Crystal, Space group, Case, Functional, Change in volume [%]
tungsten nitride W3N, P6_322, at p = 12 GPa, r2SCAN, -3.132
AlBP2, R3m, at 3 GPa, r2SCAN, -2.582